Simulation summary

## YTa2N4 [Cmcm]
r2SCAN results
modulus of elasticity in shear: 165 GPa
Young modulus: 410 GPa
lateral contraction ratio ν: 0.24
mass density: 10.3 g/cm³
bulk modulus of elasticity: 267 GPa
universal anisotropy: 0.13

## Ga2MgO6Te [C2/c]
r2SCAN results
modulus of elasticity in shear: 51.3 GPa
Young modulus: 133 GPa
lateral contraction ratio ν: 0.30
mass density: 5.37 g/cm³
bulk modulus of elasticity: 103 GPa
universal anisotropy: 0.90

## AcIn5 [P4/mmm]
r2SCAN results
modulus of elasticity in shear: 18 GPa
Young modulus: 48 GPa

## Ca3GeO9Si2 [C2/c]
r2SCAN results
modulus of elasticity in shear: 47 GPa
Young modulus: 119 GPa

## NiPt4Cu3 [I4/mmm]
r2SCAN results
modulus of elasticity in shear: 71.9 GPa
Young modulus: 195 GPa
lateral contraction ratio ν: 0.35
mass density: 16 g/cm³
bulk modulus of elasticity: 218 GPa
universal anisotropy: 1.0

## Pt4Sc5Zr [P4/mmm]
r2SCAN results
modulus of elasticity in shear: 45.0 GPa
Young modulus: 120 GPa
lateral contraction ratio ν: 0.33
mass density: 9.63 g/cm³
bulk modulus of elasticity: 118 GPa
universal anisotropy: 0.26

## Sm2AlGe3 [Pnma]
r2SCAN results
modulus of elasticity in shear: 44 GPa

## BaNdGaO4 [I4mm]
r2SCAN results
modulus of elasticity in shear: 71 GPa
Young modulus: 183 GPa

## HfSn3 [P42/mnm]
PBEsol results
modulus of elasticity in shear: 31 GPa
Young modulus: 82 GPa

## AuNb5Pt4 [P4/mmm]
r2SCAN results
modulus of elasticity in shear: 111 GPa
Young modulus: 288 GPa
lateral contraction ratio ν: 0.30
mass density: 14.6 g/cm³
bulk modulus of elasticity: 235 GPa
universal anisotropy: 0.99

## Ge2La2NSc2 [I4/mmm]
r2SCAN results
modulus of elasticity in shear: 58.0 GPa
Young modulus: 141 GPa
lateral contraction ratio ν: 0.22
mass density: 5.65 g/cm³
bulk modulus of elasticity: 82.9 GPa
universal anisotropy: 0.51

## CaHfS6Sc2 [R3]
r2SCAN results
modulus of elasticity in shear: 33.7 GPa
Young modulus: 88.6 GPa
lateral contraction ratio ν: 0.31
mass density: 3.74 g/cm³
bulk modulus of elasticity: 79.2 GPa
universal anisotropy: 0.18

## CsLaZnTe3 [Cmcm]
r2SCAN+rVV10 results
modulus of elasticity in shear: 10.8 GPa
Young modulus: 27.5 GPa
lateral contraction ratio ν: 0.27
mass density: 5.22 g/cm³
bulk modulus of elasticity: 18.9 GPa
universal anisotropy: 3.2
measured: density 5.248 g/cm³ (orthorhombic, 153 K, calculated from X-ray cell)

## YAuPb [F-43m]
r2SCAN results
modulus of elasticity in shear: 39 GPa
Young modulus: 100 GPa

## Ti3GaAl2 [Cmmm]
r2SCAN results
modulus of elasticity in shear: 79.3 GPa
Young modulus: 196 GPa
lateral contraction ratio ν: 0.24
mass density: 4.67 g/cm³
bulk modulus of elasticity: 123 GPa
universal anisotropy: 0.75

## antiperovskite Rb3AuO [Pm-3m]
r2SCAN+rVV10 results
modulus of elasticity in shear: 11.0 GPa
Young modulus: 27.9 GPa
lateral contraction ratio ν: 0.27
mass density: 4.81 g/cm³
bulk modulus of elasticity: 20.2 GPa
universal anisotropy: 1.2

## La3YMg [C2/m]
r2SCAN results
modulus of elasticity in shear: 16.8 GPa
Young modulus: 42.2 GPa
lateral contraction ratio ν: 0.26
mass density: 5.11 g/cm³
bulk modulus of elasticity: 29.0 GPa
universal anisotropy: 1.9

## GeSe2Sr [Pmc21]
r2SCAN results
modulus of elasticity in shear: 25 GPa
Young modulus: 63 GPa

## CaMgSn2Te4 [P4mm]
r2SCAN+rVV10 results
modulus of elasticity in shear: 28 GPa
Young modulus: 69 GPa

## AlIr3Zr2 [P63/mmc]
r2SCAN results
modulus of elasticity in shear: 82.3 GPa
Young modulus: 220 GPa
lateral contraction ratio ν: 0.33
mass density: 13.2 g/cm³
bulk modulus of elasticity: 220 GPa
universal anisotropy: 2.0

## ordered GeTe0.75S0.25 [C2/m]
r2SCAN+rVV10 results
modulus of elasticity in shear: 19 GPa
Young modulus: 47 GPa

## Cr2Co21B6 [Fm-3m]
r2SCAN results
modulus of elasticity in shear: 94.9 GPa
Young modulus: 248 GPa
lateral contraction ratio ν: 0.31
mass density: 8.33 g/cm³
bulk modulus of elasticity: 212 GPa
universal anisotropy: 0.22

## CoCu2La4 [C2/m]
r2SCAN results
modulus of elasticity in shear: 9.8 GPa
Young modulus: 27.3 GPa
lateral contraction ratio ν: 0.39
mass density: 6.44 g/cm³
bulk modulus of elasticity: 36.6 GPa
universal anisotropy: 4.4

## CrRh2Ti3 [Cmmm]
r2SCAN results
modulus of elasticity in shear: 85.2 GPa
Young modulus: 224 GPa
lateral contraction ratio ν: 0.31
mass density: 7.79 g/cm³
bulk modulus of elasticity: 201 GPa
universal anisotropy: 0.34

## C10H11NO4S [P-1]
r2SCAN+rVV10 results
modulus of elasticity in shear: 4.4 GPa
Young modulus: 11.5 GPa
lateral contraction ratio ν: 0.30
mass density: 1.51 g/cm³
bulk modulus of elasticity: 9.0 GPa
universal anisotropy: 4.1

## MoCrB2 [I-4m2]
r2SCAN results
modulus of elasticity in shear: 219 GPa
Young modulus: 518 GPa
lateral contraction ratio ν: 0.19
mass density: 7.45 g/cm³
bulk modulus of elasticity: 274 GPa
universal anisotropy: 0.08

## Ti2Mn2CoSn [P-3m1]
r2SCAN results
modulus of elasticity in shear: 57 GPa
Young modulus: 146 GPa

## KS4SiY [P21]
r2SCAN results
modulus of elasticity in shear: 16 GPa
Young modulus: 41 GPa

## LiNpRh2 [Fm-3m]
r2SCAN results
modulus of elasticity in shear: 23 GPa
Young modulus: 65 GPa

## LaSbTe [P4/nmm]
LDA results
modulus of elasticity in shear: 33 GPa
Young modulus: 85 GPa

## PtSi2 [Fm-3m]
r2SCAN results
modulus of elasticity in shear: 22 GPa
Young modulus: 64 GPa

## ordered Hg0.5Zn0.5SiP2 [I-4]
r2SCAN results
modulus of elasticity in shear: 52 GPa
Young modulus: 130 GPa